First-principles data

As measured, CdS (P63mc) has a heat capacity of 48.7 J/(mol K) (298 K) and a standard entropy of 17 cal/(mol K) (298.16 K). As measured, CdS (wurtzite, P63mc) has a linear thermal expansion coefficient of 4 10⁻⁶/K and a Grüneisen parameter of -0.8 (low-temperature limit, from thermal expansion). PBE gives zinc-blende CdS (F-43m) a coefficient of linear expansion at 300 K averaged over the three principal axes of 5.697 ×10⁻⁶ K⁻¹, a macroscopic Grüneisen parameter at 300 K of 0.618, an isobaric heat capacity Cp at T = 300 K of 46.80 J/(mol K) and a S(298.15 K) of 74.28 J/(mol K).
In experiments on SiO2 (P3121), the linear thermal expansion coefficient is 14 10⁻⁶/K (quartz, quartz sand), the linear thermal expansion coefficient is 14 10⁻⁶/K (quartz, in the basal plane, typical value), the linear thermal expansion coefficient is 7.97 10⁻⁶/K (α-quartz, single crystal, along c), the Grüneisen parameter is 0.653 (quartz, from expansion, bulk sound velocity and Cp at atmospheric pressure), the heat capacity is 45 J/(mol K) (quartz, 298 K) and the standard entropy is 41.84 J/(mol K) (alpha quartz). PET-OMAD-S (machine-learned potential) gives α-quartz SiO2 (P3121) (remark: doubtful: the k-mesh, or the interpolation on it, may be too coarse) a coefficient of linear expansion at 300 K averaged over the three principal axes of 5.425 ×10⁻⁶ K⁻¹, an in-plane (⊥ c) coefficient of linear thermal expansion at 300 K of 4.595 ×10⁻⁶ K⁻¹, a CTE ∥ c at 300 K of 7.085 ×10⁻⁶ K⁻¹, a macroscopic Grüneisen parameter at 300 K of 0.279, an isobaric heat capacity Cp at T = 300 K of 45.69 J/(mol K) and a S(298.15 K) of 44.64 J/(mol K).
In the lab, CsBr (Pm-3m) at ambient pressure shows a linear thermal expansion coefficient of 46.6 10⁻⁶/K (300 K), a Grüneisen parameter of 1.98, a heat capacity of 52.9 J/(mol K) (298 K) and a standard entropy of 117 J/(mol K) (298 K). PBEsol predicts that B2 CsBr (at 8 GPa) has a coefficient of linear expansion at 300 K averaged over the three principal axes of 13.82 ×10⁻⁶ K⁻¹, a macroscopic Grüneisen parameter at 300 K of 1.581, an isobaric heat capacity Cp at T = 300 K of 49.84 J/(mol K) and a S(298.15 K) of 91.04 J/(mol K).
PBEsol predicts that ordered Zn0.25Cd0.75Se (P-43m) has a coefficient of linear expansion at 300 K averaged over the three principal axes of 5.031 ×10⁻⁶ K⁻¹, a macroscopic Grüneisen parameter at 300 K of 0.560, an isobaric heat capacity Cp at T = 300 K of 48.06 J/(mol K) and a S(298.15 K) of 82.74 J/(mol K).
In the lab, CdCO3 (R-3c) shows a linear thermal expansion coefficient of -5.6 10⁻⁶/K (otavite, along a, 293 to 593 K), a heat capacity of 82 J/(mol K) (298 K) and a standard entropy of 25.2 cal/(mol K) (298 K). PBEsol predicts that calcite-type CdCO3 has a frequency of the lowest Γ-point optical mode (negative values denote imaginary frequencies) of 89.05 cm-1, a coefficient of linear expansion at 300 K averaged over the three principal axes of 8.243 ×10⁻⁶ K⁻¹, a macroscopic Grüneisen parameter at 300 K of 1.009, an isobaric heat capacity Cp at T = 300 K of 81.85 J/(mol K) and a S(298.15 K) of 98.00 J/(mol K).
PET-MAD, harmonic (on a structure that the potential relaxed and DFT didn't) predicts that Au2ICl3 (P3112) has an edge ratio ν_high/ν_low of the lowest-lying vibrational band gap predicted by an ML potential (1 for a gapless spectrum) of 1.22, a zero-point energy from a machine-learned potential of 24.0 meV atom⁻¹, a vibrational entropy at 298 K from a machine-learning potential of 274.8 J/(mol K) and a harmonic phonon heat capacity at 298 K calculated with a machine-learned potential of 142.8 J/(mol K).
Measurements on PbSe (Fm-3m) find a linear thermal expansion coefficient of 19.4 10⁻⁶/K (298 K), a Grüneisen parameter of 1.65 (NaCl type), a heat capacity of 50.2 J/(mol K) (cubic, 298 K) and a standard entropy of 24.5 cal/(mol K) (NaCl type, 298 K). PBE predicts that rock-salt PbSe (Fm-3m) has a coefficient of linear expansion at 300 K averaged over the three principal axes of 23.40 ×10⁻⁶ K⁻¹, a macroscopic Grüneisen parameter at 300 K of 2.422, an isobaric heat capacity Cp at T = 300 K of 51.74 J/(mol K) and a S(298.15 K) of 104.54 J/(mol K).
In the lab, Sn (β (white), I41/amd) shows a standard entropy of 51.55 J/(mol K) (298.15 K). PBEsol gives hexagonal diamond Sn a S(298.15 K) of 44.25 J/(mol K).
PBEsol, harmonic predicts that InRhLi2 (F-43m) has a PBEsol first phonon gap edge ratio (upper/lower, 1 if gapless) of 1.61, a PBEsol zero-point energy of 42.5 meV atom⁻¹ and a phonon entropy at 298 K calculated with the PBEsol functional of 114.8 J/(mol K).
PBEsol, harmonic gives B2 AlRu (element: Ru) a PBEsol first phonon gap edge ratio (upper/lower, 1 if gapless) of 1.32, a PBEsol zero-point energy of 44.3 meV atom⁻¹, a phonon entropy at 298 K calculated with the PBEsol functional of 50.2 J/(mol K), an average Ru vibrational frequency (PBEsol) of 174 cm-1, a PBEsol ⟨F⟩ of Ru of 205 N/m and a PBEsol rms displacement of Ru along one axis at 0 K of 0.033 Å.
PET-OMAD-S (machine-learned potential) gives InGa2AlAs4 (P-42m) a frequency of the lowest Γ-point optical mode (negative values denote imaginary frequencies) of 50.13 cm-1, a coefficient of linear expansion at 300 K averaged over the three principal axes of 4.852 ×10⁻⁶ K⁻¹, a macroscopic Grüneisen parameter at 300 K of 0.551, an isobaric heat capacity Cp at T = 300 K of 186.16 J/(mol K) and a S(298.15 K) of 274.64 J/(mol K).
PET-OMat, quasi-harmonic to first order, at constant pressure, on a structure that the potential relaxed and DFT didn't gives SmBN2 (R-3m) a constant-pressure heat capacity at 300 K from a machine-learning potential of 70.4 J/(mol K).